Calculated properties

When BaWSe3 (Pm-3m) is calculated with AM05, the conventional cell volume is 123.9 Å³, the number of atoms in the cell is 5 and the volume per atom is 24.79 Å³.
When hexagonal W-Mo-Ru compound WMo3Ru4 (P-6m2, no. 187) is calculated with GGA-PBEsol, the volume of the unit cell (8 atoms) is 114.9 Å³ and the volume per atom is 14.36 Å³.
When monoclinic niobium molybdenum carbide Nb3Mo2C (P21/m, no. 11) is calculated with r2SCAN meta-GGA, the unit-cell volume is 1088 Å³ and the number of atoms in the cell is 72.
We ran r2SCAN meta-GGA on tetragonal lanthanum iridium oxide La2IrO4 (I4/mmm, no. 139) and found that its unit cell volume (Z = 2) is 208.9 Å³.
We ran PET-OMat-S (machine-learned potential) on rhombohedral Ga4AsSb3 (R3m, no. 160) and found that its unit cell volume (hexagonal axes) is 1366 Å³ and its number of formula units Z is 6.
When Y3AsTe2Cl2 (Immm) is calculated with r2SCAN+rVV10, the volume of the unit cell (16 atoms) is 490.2 Å³.
We ran r2SCAN+D3(BJ) on hexagonal zinc sulphide (P63mc, no. 186) and found that its volume of the conventional unit cell (32 atoms) is 616.6 Å³.
When orthorhombic calcium arsenide (Cmcm, no. 63) is calculated with r2SCAN meta-GGA, the cell volume V (20 atoms) is 570.2 Å³.
When trigonal radium manganese iron oxide RaMnFe4O8 (P31c, no. 159) is calculated with r2SCAN+U, the conventional cell volume (Z = 2) is 358.1 Å³.
We ran GGA-PBEsol on Sn2SSe (P4/mmm) and found that its volume of the unit cell (4 atoms) is 102.7 Å³.
When rhombohedral zirconium iron cobalt phosphide ZrFe3CoP2 (R3m, no. 160) is calculated with r2SCAN meta-GGA, the unit cell volume (hexagonal axes, 21 atoms) is 273.0 Å³ and the volume per atom is 13.00 Å³.
When trigonal Ca3Pt9B2As (P-3m1, no. 164) is calculated with r2SCAN meta-GGA, the conventional cell volume is 256.1 Å³ and the number of atoms in the cell is 15.
When hexagonal Zr-Co-Al compound Zr6CoAl2 (P-62m, no. 189) is calculated with EAM (force field) (remark: doubtful: it relaxed to a cell whose proportions differ from the given one's by over 8%), the cell volume (Z = 1) is 184.3 Å³ and the volume per atom is 20.48 Å³.
We ran r2SCAN+U on triclinic yttrium titanium oxide YTiO3 (P1, no. 1) and found that its unit cell volume (10 atoms) is 129.9 Å³.
We ran PET-OMAD-S (machine-learned potential) on rhombohedral B2NSb (R3m, no. 160) and found that its volume of the unit cell (hexagonal axes) is 279.9 Å³ and its number of atoms in the cell is 24.
We ran r2SCAN meta-GGA on trigonal yttrium iron zinc germanide YFeZnGe2 (P3m1, no. 156) and found that its volume of the unit cell (5 atoms) is 98.40 Å³.
We ran r2SCAN meta-GGA on monoclinic cadmium gallium fluoride CdGaF5 (C2/c, no. 15) and found that its conventional cell volume (Z = 4) is 381.9 Å³.
We ran r2SCAN+rVV10 on perovskite calcium titanium oxide (Pnma, no. 62) and found that its cell volume V is 221.2 Å³ and its number of formula units Z is 4.
When orthorhombic AlB2P2As (Imm2, no. 44) is calculated with MACE-MPA-0 (machine-learned potential), the cell volume V (12 atoms) is 179.6 Å³.
We ran PET-OMat-S (machine-learned potential) on tetragonal sodium aluminum sulfide NaAlS2 (I-42d, no. 122) and found that its unit cell volume (Z = 4) is 370.8 Å³.
When tetragonal lead molybdenum tungsten oxide Pb2MoWO8 (I-4, no. 82) is calculated with r2SCAN meta-GGA, the volume of the conventional unit cell is 360.8 Å³ and the number of formula units Z is 2.
We ran r2SCAN+U+rVV10 on monoclinic copper germanate (C2/m, no. 12) and found that its cell volume V (Z = 12) is 736.2 Å³.
When Zr3Ti3Ge2Si (P-62m) is calculated with r2SCAN meta-GGA, the unit-cell volume is 161.6 Å³, the number of atoms in the cell is 9 and the volume per atom is 17.95 Å³.
We ran DFT-LDA on Cd2HgSeTe2 (Imm2) and found that its volume of the conventional unit cell is 371.6 Å³ and its number of formula units Z is 2.